At the r2SCAN level, a (110)-oriented Sr2RuNbO6 surface (P2_1/c) (slab: large) shows an adsorption energy of F by r2SCAN of -1.704 eV.